Formula, Space group, experiment, Method, Result
InCuSiSe4, I-4, -, r2SCAN+rVV10, shear elastic modulus 21 GPa; Young's modulus 54 GPa
BaNi2Sn2O7, I4/mmm, -, r2SCAN+U, shear elastic modulus 93.1 GPa; Young's modulus 235 GPa; Poisson ratio 0.26; density 6.86 g cm⁻³; inverse volume compressibility 165 GPa; universal anisotropy index A^U 0.06
RbAg2FeV2O8, P-3, -, r2SCAN+U, shear elastic modulus 35.1 GPa; Young's modulus 93.9 GPa; Poisson ratio 0.34; density 5.07 g cm⁻³; inverse volume compressibility 92.8 GPa; universal anisotropy index A^U 0.38
Bi2GeTe4, R3m, -, r2SCAN+D4, shear elastic modulus 19 GPa; Young's modulus 48 GPa
Sc-Pt-Zn-Ga compound Sc4PtZnGa2, R-3m, -, r2SCAN meta-GGA, shear elastic modulus 45.2 GPa; Young's modulus 117 GPa; Poisson ratio 0.30; density 6.54 g cm⁻³; inverse volume compressibility 96.7 GPa; universal anisotropy index A^U 1.4
Ti8C3N4, P4332, -, r2SCAN+rVV10, shear elastic modulus 175 GPa; Young's modulus 425 GPa
Ta2NbSb, Ama2, -, r2SCAN meta-GGA, shear elastic modulus 91.8 GPa; Young's modulus 238 GPa; Poisson ratio 0.30; density 13.1 g cm⁻³; inverse volume compressibility 193 GPa; universal anisotropy index A^U 0.45
La6WO12 (lanthanum tungsten oxide), R-3, -, r2SCAN meta-GGA, shear elastic modulus 54.3 GPa; Young's modulus 143 GPa; Poisson ratio 0.32; density 6.59 g cm⁻³; inverse volume compressibility 131 GPa; universal anisotropy index A^U 0.06
TlAl3As4 (thallium aluminum arsenide), Pmn21, -, r2SCAN+rVV10, shear elastic modulus 37 GPa; Young's modulus 94 GPa
Sc2Te3 (scandium telluride), Fddd, Sc2Te3 (hexagonal): density = 5.29 g/cm³ (298 K), r2SCAN+rVV10, shear elastic modulus 28.0 GPa; Young's modulus 68.6 GPa; Poisson ratio 0.22; density 5.29 g cm⁻³; inverse volume compressibility 41.5 GPa; universal anisotropy index A^U 0.13
InGa3O6 (indium gallium oxide), P-1, -, r2SCAN meta-GGA, shear elastic modulus 70.2 GPa; Young's modulus 184 GPa; Poisson ratio 0.31; density 6.13 g cm⁻³; inverse volume compressibility 162 GPa; universal anisotropy index A^U 0.67
Sc5AgZn4, P4/mmm, -, r2SCAN meta-GGA, shear elastic modulus 48.2 GPa; Young's modulus 121 GPa; Poisson ratio 0.26; density 5.26 g cm⁻³; inverse volume compressibility 83.6 GPa; universal anisotropy index A^U 1.0
Mn2NTe, Cmcm, -, r2SCAN meta-GGA, shear elastic modulus 19 GPa; Young's modulus 48 GPa
La2Zn3In3, Pmmm, -, r2SCAN meta-GGA, shear elastic modulus 29.4 GPa; Young's modulus 74.6 GPa; Poisson ratio 0.27; density 6.92 g cm⁻³; inverse volume compressibility 54.0 GPa; universal anisotropy index A^U 0.57
ReW2Ba2TlO12, C2/c, -, r2SCAN meta-GGA, shear elastic modulus 19 GPa; Young's modulus 49 GPa
ZrRhAs (zirconium rhodium arsenide), F-43m, -, r2SCAN meta-GGA, shear elastic modulus 64 GPa; Young's modulus 169 GPa
CrWO3 (chromium tungsten oxide), P21/c, -, r2SCAN+U, shear elastic modulus 71.8 GPa; Young's modulus 190 GPa; Poisson ratio 0.32; density 8.40 g cm⁻³; inverse volume compressibility 171 GPa; universal anisotropy index A^U 1.1
Pt-In-Sn compound Pt5InSn, P4/mmm, -, r2SCAN meta-GGA, shear elastic modulus 63.6 GPa; Young's modulus 172 GPa; Poisson ratio 0.35; density 16.4 g cm⁻³; inverse volume compressibility 191 GPa; universal anisotropy index A^U 0.62
Zr3BS2, C2/m, -, r2SCAN meta-GGA, shear elastic modulus 81.5 GPa; Young's modulus 203 GPa; Poisson ratio 0.24; density 5.62 g cm⁻³; inverse volume compressibility 132 GPa; universal anisotropy index A^U 0.60
Ge3As2P, C2/m, -, r2SCAN+rVV10, shear elastic modulus 25.8 GPa; Young's modulus 61.9 GPa; Poisson ratio 0.20; density 4.83 g cm⁻³; inverse volume compressibility 23.2 GPa; universal anisotropy index A^U 4.0
MgAl2Se4, R-3m, -, r2SCAN+rVV10, shear elastic modulus 20 GPa; Young's modulus 51 GPa
Sc-Rh-In compound Sc3Rh2In, P4/mmm, -, r2SCAN meta-GGA, shear elastic modulus 48.3 GPa; Young's modulus 126 GPa; Poisson ratio 0.30; density 6.77 g cm⁻³; inverse volume compressibility 103 GPa; universal anisotropy index A^U 0.78
Y-Mo-Al compound YMo2Al4, I4/mmm, -, r2SCAN meta-GGA, shear elastic modulus 93.0 GPa; Young's modulus 229 GPa; Poisson ratio 0.23; density 5.36 g cm⁻³; inverse volume compressibility 141 GPa; universal anisotropy index A^U 0.24
Ag-Au compound Ag4Au3, Immm, -, r2SCAN meta-GGA, shear elastic modulus 30 GPa; Young's modulus 82 GPa
Mg-Ni compound Mg3Ni2, Cmmm, -, r2SCAN meta-GGA, shear elastic modulus 28 GPa; Young's modulus 73 GPa
La4Co3O10 (lanthanum cobalt oxide), Fmm2, -, r2SCAN+U, shear elastic modulus 87.5 GPa; Young's modulus 225 GPa; Poisson ratio 0.29; density 7.12 g cm⁻³; inverse volume compressibility 174 GPa; universal anisotropy index A^U 0.08
Pd-Au-Bi compound Pd5Au2Bi, I4/mmm, -, r2SCAN meta-GGA, shear elastic modulus 34.8 GPa; Young's modulus 97.1 GPa; Poisson ratio 0.40; density 14.2 g cm⁻³; inverse volume compressibility 155 GPa; universal anisotropy index A^U 0.96
Bi3In3S8 (bismuth indium sulfide), R-3m, -, r2SCAN+rVV10, shear elastic modulus 10.1 GPa; Young's modulus 28.7 GPa; Poisson ratio 0.42; density 5.50 g cm⁻³; inverse volume compressibility 59.8 GPa; universal anisotropy index A^U 0.19
AgP15, P-1, -, r2SCAN+rVV10, shear elastic modulus 22.5 GPa; Young's modulus 54.2 GPa; Poisson ratio 0.21; density 2.93 g cm⁻³; inverse volume compressibility 22.3 GPa; universal anisotropy index A^U 3.1
Zr4MnPd, P4/mcc, -, r2SCAN meta-GGA, shear elastic modulus 20.0 GPa; Young's modulus 56.6 GPa; Poisson ratio 0.41; density 7.25 g cm⁻³; inverse volume compressibility 108 GPa; universal anisotropy index A^U 1.8
Ba2Hf3Se8 (barium hafnium selenide), C2/m, -, r2SCAN+rVV10, shear elastic modulus 13.4 GPa; Young's modulus 36.5 GPa; Poisson ratio 0.37; density 6.07 g cm⁻³; inverse volume compressibility 45.0 GPa; universal anisotropy index A^U 5.6
La2SbTe, R-3m, -, r2SCAN+rVV10, shear elastic modulus 32 GPa; Young's modulus 80 GPa